Simulation summary

Q: What does r²SCAN+D3(BJ) give for CaCdAsH (P6_3mc, hexagonal) (+1% [11-20] uniaxial strain) (remark: without LO-TO splitting)?
A: The ω_max(Γ) is 1381 cm-1.